Computed values

r²SCAN gives Ti6GeSi2 (space group P-62m) an average Bader charge of Ti of 1.04 e, an average Bader charge of Ge of -2.15 e and an average Bader charge of Si of -2.05 e. r²SCAN predicts that the Ag-Au-Bi compound Ag5Au6Bi (space group Immm) has an average Bader charge of Ag of 0.21 e, an average Bader charge of Au of -0.27 e and an average Bader charge of Bi of 0.58 e. r²SCAN gives zirconium manganese boride (Zr2Mn5B4) (space group Fmmm) an average Bader charge of Zr of 1.65 e, an average Bader charge of Mn of 0.18 e and an average Bader charge of B of -1.05 e. r2SCAN+rVV10 predicts that rubidium sodium cerium selenide (Rb4NaCe3Se8) (space group R-3m) has an average Bader charge of Rb of 0.79 e, an average Bader charge of Na of 0.86 e, an average Bader charge of Ce of 1.87 e and an average Bader charge of Se of -1.20 e. r²SCAN gives strontium yttrium boride (SrYB12) (space group P4/mmm) an average Bader charge of Sr of 1.51 e, an average Bader charge of Y of 1.96 e and an average Bader charge of B of -0.29 e. r²SCAN predicts that the Ni-Pd-Sn compound NiPd6Sn (space group P4/mmm) has an average Bader charge of Ni of 0.42 e, an average Bader charge of Pd of -0.22 e and an average Bader charge of Sn of 0.90 e. r²SCAN gives strontium aluminum osmium oxide (SrAlOsO6) (space group P312) an average Bader charge of Sr of 1.72 e, an average Bader charge of Al of 2.59 e, an average Bader charge of Os of 2.78 e and an average Bader charge of O of -1.18 e. r²SCAN predicts that VWCr (space group I4mm) has an average Bader charge of V of 0.68 e, an average Bader charge of W of -0.64 e and an average Bader charge of Cr of -0.04 e. r²SCAN gives NaGeO(AsO4) (space group C2/c) an average Bader charge of Na of 0.89 e, an average Bader charge of Ge of 2.61 e, an average Bader charge of As of 2.85 e and an average Bader charge of O of -1.27 e. r²SCAN predicts that the Ca-La-Mg compound CaLaMg2 (space group P4/mmm) has an average Bader charge of Ca of 1.20 e, an average Bader charge of La of 0.64 e and an average Bader charge of Mg of -0.92 e. r²SCAN predicts that hafnium iron arsenide (HfFe4As2) (space group P42/mnm) has an average Bader charge of Hf of 1.68 e, an average Bader charge of Fe of 0.17 e and an average Bader charge of As of -1.18 e. r²SCAN predicts that the La-Rh-Pd compound La3RhPd2 (space group Cmmm) has an average Bader charge of La of 1.37 e, an average Bader charge of Rh of -1.49 e and an average Bader charge of Pd of -1.31 e. r²SCAN predicts that the Pd-Au-Sn compound Pd3AuSn (space group Cmcm) has an average Bader charge of Pd of -0.17 e, an average Bader charge of Au of -0.34 e and an average Bader charge of Sn of 0.86 e. r²SCAN gives ordered W0.5Mo0.5Ni2 (space group Pmmm) an average Bader charge of W of 0.64 e, an average Bader charge of Mo of 0.61 e and an average Bader charge of Ni of -0.31 e. r2SCAN+rVV10 predicts that C9H11NO3S (space group P21/m) has an average Bader charge of C of 0.40 e, an average Bader charge of H of 0.10 e, an average Bader charge of O of -1.17 e, an average Bader charge of N of -1.28 e and an average Bader charge of S of 0.06 e. r²SCAN predicts that CoIrGe4 (space group P4/mmm) has an average Bader charge of Co of -0.36 e, an average Bader charge of Ir of -1.01 e and an average Bader charge of Ge of 0.34 e.